{"formula": "H|Si1Ge1|F at +1% strain with 16.5×10¹² holes per cm²", "xc": "r²SCAN", "gate voltage [V]": -1.38, "capacitance-equivalent thickness [nm]": 1.78}